Calculated properties

Task: estimate the r²SCAN+rVV10 result for Y₂InS [R-3m, No. 166].
Answer: ρλ along the worst axis 24.2 ×10⁻¹⁶ Ω m²